First-principles data

1. FeSi<sub>4</sub>P<sub>4</sub> (space group P1), Se<sub>P</sub>, on the 1a site, fractional coordinates 0.16, 0.01, 0.31: HSE (+/0) level relative to the valence band maximum 1.83 eV, (+/0) level's depth below the conduction band minimum 0.04 eV
2. PuFeAl<sub>2</sub> (space group Cmcm): r²SCAN maximum magnetic moment on an individual atom 4.46 Bohr magnetons, spontaneous magnetization 0.66 T, magnitude of the spin polarization at the Fermi level 41 %